Calculated properties

Q: What does r2SCAN+rVV10 give for TlNiNpSe3 (P21/m)?
A: The net magnetization is 0.0 Bohr magnetons per atom.

Task: estimate the RPA@PBEsol result for LaMn2GeSi (I4mm) (ferromagnetic order) (remark: doubtful: it includes the strain energy of another functional's geometry).
Answer: E_f -0.5 eV atom⁻¹